At the r2SCAN level, KVO2(SeO4)·3H2O (space group P21) shows a nearest-neighbour bond length d(H–O) of 0.97 angstrom, a nearest-neighbour bond length d(V–O) of 1.61 angstrom, a nearest-neighbour bond length d(Se–O) of 1.62 angstrom and a nearest-neighbour bond length d(K–O) of 2.74 angstrom.